Computed values

We ran HSE06 hybrid DFT on silver metaborate (I4̄2d) (remark: doubtful: it includes the strain energy of another functional's geometry) and found that its E_f is -1.50 eV atom⁻¹.